Simulation summary

In the lab, AgI (iodyrite, P63mc) shows a size of the birefringence of 0.01 (single crystal, at 589 nm). In the lab, AgI (phase not stated) shows a refractive index of 2.22. In the lab, AgI (zincblende, F-43m) shows an electronic permittivity of 4.9. r²SCAN shifted to the HSE06 gap with spin–orbit coupling predicts that AgI-IV has a long-wavelength refractive index of 2.29, a high-frequency dielectric constant of 5.22, a 589 nm refractive index of 2.46, a long-wavelength birefringence of 0.084, a birefringence (λ = 589 nm) of 0.053 and an absorption threshold for vertical transitions at α = 1 μm⁻¹ of 2.25 eV.